MnAl2I6Br2 in C2/m by r2SCAN+U+rVV10 -> electron effective mass at 19° from the normal to the bc plane 1.8 mₑ, electron m* at 19° relative to the c axis 2.8 mₑ, electron effective mass along b 3.3 mₑ
Sc6Se2S3 in C2/m by DFT (r2SCAN) -> 3d-projected electron count per Sc site in the occupied bands 2.0, occupied Sc 3d band centre relative to EF -2.99 eV, 4p-projected electron count per Se site in the occupied bands 4.7, occupied Se 4p band centre relative to EF -5.11 eV, 3p-projected electron count per S site in the occupied bands 4.7, occupied S 3p band centre relative to EF -5.82 eV
Y11Rh4Ga9 in Cmmm by DFT (r2SCAN) -> principal EFG component Vzz at the Rh site 17.2 ×10²¹ V/m², EFG asymmetry parameter η at the Rh site 0.46
amorphous SiO2/largely crystalline HfO2 with a layer of La-Ra oxide containing 50% La and 50% Ra by r2SCAN with HSE06's opening (remark: a learned potential made the glass) -> theoretical slab band gap 4.576 eV
IrPTe in Pbca, Te vacancy by hybrid DFT (HSE06) -> (+/2+) double donor level above the valence band 0.50 eV, (+/2+) double donor level below the conduction band 1.03 eV, (0/+) donor level above the valence band 0.79 eV, (0/+) donor level below the conduction band 0.74 eV, (-/0) acceptor level above the valence band 0.93 eV, (-/0) acceptor level below the conduction band 0.60 eV
alpha-quartz silicon(IV) oxide, complex of a substitutional F impurity at the O site and a missing O atom by DFT (r2SCAN) (remark: F_O–v_O(+3) may not be converged) -> pairing energy ((F_O–v_O)^3+ formed from F_O^+ + v_O^2+, energy released on pairing) -0.85 eV
Al4NiPt2Ru in Cmmm by DFT (r2SCAN) -> maximum first-shell Ru–neighbour separation r_max 3.070 Å
GaAs/AlxGa1−xAs (x = 0.375) heterojunction, (001) orientation, at the in-plane lattice constant of GaAs0.375P0.625 by HSE06 with spin–orbit coupling -> conduction band discontinuity ΔEc (positive if higher in Al0.375Ga0.625As) 0.062 eV, valence band discontinuity ΔEv (positive if higher in GaAs) 0.228 eV, theoretical band gap Eg of GaAs 1.428 eV, theoretical band gap Eg of Al0.375Ga0.625As 1.718 eV